Calculated properties

We ran DFT-r2SCAN on an IrRu gate electrode on a-Al2O3 (remark: a learned potential made the glass; this method failed a lab check: effective work function on HfO₂) and found that its metal gate effective work function is 4.536 eV. When a largely disordered OsZr gate electrode on a-HfO2, with 2 interfacial O atoms per nm² is calculated with DFT-r2SCAN (remark: a learned potential made the glass; this method failed its lab check), the metal gate effective work function is 3.919 eV. When a largely disordered TiZr gate electrode on a-HfO2, with 4.5 interfacial O atoms per nm² is calculated with DFT-r2SCAN (remark: a learned potential made the glass; this method failed its lab check), the metal gate effective work function is 3.608 eV. When largely disordered PtTi on amorphous HfSiO4 with 4.5 O/nm² between them is calculated with DFT-r2SCAN (remark: a learned potential made the glass; this method failed its lab check), the metal gate effective work function is 4.487 eV.